Calculated properties

HSE06 run on Na2AuSb (space group Cmcm) finished: theoretical E_gap = 0.7 eV
r²SCAN run on NaSi2BO6 (space group I41/a) finished: theoretical E_gap = 5.7 eV
rev-vdW-DF2 run on CsCl-type TaW finished: theoretical E_gap = 0.0 eV
HSE06 run on gallium arsenide finished: theoretical E_gap = 1.4 eV [observed: band gap = 1.42 eV (sphalerite, 298 K)]
an optimally tuned hybrid with spin-orbit coupling run on lanthanum oxysulfate (space group C2/c) finished: theoretical E_gap = 7.6 eV [observed: band gap = 5.3 eV (monoclinic)]
HSE06 run on TlNi2S3 (space group P-3m1) finished: theoretical E_gap = 0.8 eV
HSE06 run on AgYTe2 (space group P-3m1) finished: theoretical E_gap = 1.1 eV
GW (G0W0 from PBE) run on zinc-blende ZnSe (space group F-43m), -1% biaxial strain in the (001) plane finished: theoretical E_gap = 2.4 eV [observed: unstrained ZnSe (F-43m): band gap = 2.8 eV (0 K)]
HSE06 run on CsLaSe2 (space group R-3m) finished: theoretical E_gap = 2.9 eV
DD-r²SCANH with spin-orbit coupling run on CaGeF6 (space group Pna21) finished: theoretical E_gap = 13.1 eV
r²SCAN run on BeO (space group P42/mnm), +1.5% shear strain between [100] and [001] finished: theoretical E_gap = 8.0 eV [observed: unstrained BeO (P63mc): band gap = 10.4 eV]
HSE06 run on Si2ON2 (space group Cmc21) finished: theoretical E_gap = 6.6 eV
r²SCAN run on Ta4C2N (space group R-3m) finished: theoretical E_gap = 0.0 eV
r²SCAN run on Ca2PdPt2Be (space group Pbcm) finished: theoretical E_gap = 0.0 eV
r²SCAN+U run on tungsten(III) chloride (space group Pm-3m) finished: theoretical E_gap = 2.3 eV
PBE run on LaAuO3 (space group Pbcm) finished: theoretical E_gap = 1.8 eV
r²SCAN run on Ba4Ge15Si8 (space group Pm-3n) finished: theoretical E_gap = 0.0 eV
HSE06 run on Pb2SSe, sheet finished: theoretical E_gap = 1.8 eV
HSE06 run on RaSnSe2 (space group Cm) finished: theoretical E_gap = 1.1 eV
HSE06 run on BaAgP (space group P63/mmc) finished: theoretical E_gap = 0.8 eV
B3LYP run on zinc-blende AlP (space group F-43m), +1% biaxial strain in the (001) plane finished: theoretical E_gap = 3.0 eV [observed: unstrained AlP (zincblende, F-43m): band gap = 2.45 eV (298 K, indirect)]
HSE06 run on KCu3Te2 (space group P63/mmc) finished: theoretical E_gap = 1.9 eV
SCAN run on NiCuAl (space group I4mm), ε_biax = -1% in the (100) plane finished: theoretical E_gap = 0.0 eV
HSE06 run on WOBr3 (space group Immm) finished: theoretical E_gap = 1.3 eV
an optimally tuned hybrid with spin-orbit coupling run on double perovskite Sr2AlSbO6 finished: theoretical E_gap = 5.3 eV
SCAN run on lithium chloride (space group P63/mmc) finished: theoretical E_gap = 5.8 eV [observed: LiCl (phase not stated): band gap = 9.4 eV (minimum gap)]
HSE06 run on zinc indium selenide (space group I-4) finished: theoretical E_gap = 1.8 eV [observed: band gap = 1.82 eV (defect chalcopyrite, photoelectric)]
r²SCAN run on Sr2HgS3 (space group C2) finished: theoretical E_gap = 2.6 eV
HSE06@PBE run on BaPbZr2O6 (space group Cm), -2.25% (100) biaxial strain, out-of-plane dimension fixed finished: theoretical E_gap = 5.2 eV
r²SCAN run on pyrite-type zinc disulfide finished: theoretical E_gap = 1.8 eV [observed: band gap = 2.7 eV]
WC run on rock-salt strontium selenide, ε_biax = +3% in the (001) plane finished: theoretical E_gap = 2.1 eV [observed: unstrained SrSe (NaCl type, Fm-3m): optical gap = 3.73 eV (300 K, absorption edge)]
DD-r²SCANH with spin-orbit coupling run on Cu2GeI4 (space group P2/m) finished: theoretical E_gap = 2.8 eV